Simulation summary

When monoclinic TiTaFeCoAs2 [P2_1/m] is calculated with r2SCAN, the volume of the conventional unit cell (12 atoms) is 166.7 Å³ and the volume per atom is 13.89 Å³.
When triclinic ZnInGaSe2STe [P1] is calculated with PET-OMAD-S+D3(BJ) (machine-learned potential), the unit cell volume is 173.7 Å³, the number of atoms in the cell is 7 and the volume per atom is 24.81 Å³.
When trigonal Y3ScAl8 [P3m1] is calculated with r2SCAN, the conventional cell volume (Z = 1) is 236.0 Å³.
When monoclinic BaYAgTe3 [P2_1/m] is calculated with r²SCAN+rVV10, the unit-cell volume (Z = 2) is 398.5 Å³.
When tetragonal LaPdGeC [P4/nmm] is calculated with r²SCAN+D3(BJ)-ATM, the conventional cell volume is 146.0 Å³ and the number of atoms in the cell is 8.
We ran PBEsol on monoclinic MgMnTe4 [P2_1/c] and found that its unit cell volume (Z = 2) is 291.3 Å³.
We ran TM on monoclinic Mg2Cd2STe3 [Cm] and found that its cell volume (16 atoms) is 494.3 Å³.
We ran PBEsol on monoclinic Cu2ZnSiSSe3 [Cm] and found that its cell volume V is 318.0 Å³ and its number of atoms in the cell is 16.
We ran PBEsol on FeB-type titanium monosilicide [Pnma] and found that its unit-cell volume is 116.0 Å³ and its number of formula units Z is 4.
When rhombohedral TlBS2 [R-3m] is calculated with r²SCAN+rVV10, the volume of the unit cell (hexagonal axes) is 1475 Å³ and the number of formula units Z is 18.
We ran PET-OMat-S (machine-learned potential) on orthorhombic TlInAsBr [Fmmm] and found that its cell volume V (Z = 8) is 988.1 Å³.
When triclinic Ag5TiS4 [P-1] is calculated with r²SCAN+rVV10, the unit cell volume is 384.8 Å³, the number of atoms in the cell is 20 and the volume per atom is 19.24 Å³.
We ran HSE06 on rhombohedral Rb5CuSbAs [R3m] and found that its unit cell volume (hexagonal axes, Z = 3) is 913.6 Å³.
We ran LAK on rhombohedral hafnium silicate [R-3m] and found that its unit cell volume (hexagonal axes, Z = 3) is 169.3 Å³ and its volume per atom is 9.406 Å³.
We ran PBEsol on orthorhombic TaCo [Immm] and found that its volume of the unit cell (Z = 6) is 167.9 Å³.
We ran r2SCAN on cubic Mn3Ni8Ga5 [Pm-3m] and found that its unit-cell volume is 191.8 Å³ and its number of atoms in the cell is 16.
We ran OFR2 on TaN [Cmcm] and found that its volume of the unit cell (Z = 4) is 85.77 Å³.
When monoclinic gold(III) phosphate [C2/c] is calculated with r2SCAN, the volume of the conventional unit cell (Z = 4) is 340.1 Å³ and the volume per atom is 14.17 Å³.
We ran r2SCAN on tetragonal ZrRhAu [I4mm] and found that its unit cell volume is 105.5 Å³ and its number of formula units Z is 2.
We ran r2SCAN on Heusler Ni2TiIn and found that its conventional cell volume (Z = 4) is 223.2 Å³ and its volume per atom is 13.95 Å³.
We ran MACE-MPA-0 (machine-learned potential) on hexagonal BaSrHf2S6 [P-6m2] and found that its cell volume V (10 atoms) is 256.0 Å³ and its volume per atom is 25.60 Å³.
When rhombohedral zinc hexafluorogermanate [R-3] is calculated with r2SCAN, the unit cell volume (hexagonal axes, 24 atoms) is 282.7 Å³ and the volume per atom is 11.78 Å³.
We ran r2SCAN on orthorhombic Sc5Ga3N8 [C222] and found that its unit cell volume is 345.3 Å³ and its number of formula units Z is 2.
When tetragonal Cs3ReO4 [I-42m] is calculated with MACE-MPA-0 (machine-learned potential), the unit-cell volume is 394.9 Å³ and the number of atoms in the cell is 16.
When orthorhombic Rb2SrBr4 [Pbam] is calculated with r2SCAN, the conventional cell volume is 557.2 Å³ and the number of atoms in the cell is 14.
We ran PBEsol on orthorhombic RuAsP [Pmn2_1] and found that its unit cell volume (Z = 2) is 92.42 Å³ and its volume per atom is 15.40 Å³.
We ran PET-OMat-S (machine-learned potential) on orthorhombic CoNiAl2 [Cmmm] and found that its volume of the unit cell is 189.5 Å³, its number of atoms in the cell is 16 and its volume per atom is 11.84 Å³.
We ran r2SCAN on cubic Sr2HgSbO6 [Fm-3m] and found that its unit-cell volume (Z = 4) is 566.0 Å³.
When rhombohedral SrLa2ZrO6 [R-3] is calculated with SevenNet-l3i5 (machine-learned potential), the conventional cell volume (hexagonal axes, Z = 3) is 496.3 Å³ and the volume per atom is 16.54 Å³.
When tetragonal MoPdNi2Ge2 [P4mm] is calculated with PET-OMat-S (machine-learned potential), the volume of the conventional unit cell is 83.24 Å³ and the number of atoms in the cell is 6.
We ran PBE on orthorhombic TiMoN [Fdd2] and found that its volume of the conventional unit cell is 292.4 Å³ and its number of atoms in the cell is 24.
We ran rev-vdW-DF2 on ZrMoTe4 [P-6m2] and found that its cell volume V is 166.8 Å³ and its number of atoms in the cell is 6.